Computed values

crystal, space group, theory, wave-like tunneling fraction of κ_L at 300 K from the Boltzmann transport equation with HSE06 [%], "κ_ph anisotropy ratio (max/min, 300 K, HSE06-BTE)", lowest directional lattice thermal conductivity at 300 K from the Boltzmann transport equation with HSE06 [W m-1 K-1], mean relative phonon linewidth at 300 K (HSE06) [%], HSE06-BTE ⟨κ_l⟩ at 300 K [W m-1 K-1]
Sr3Al3NbSi2O14, P321, Boltzmann equation in the hybrid HSE06, 23.16, 1.45, 2.16, 2.3, 2.49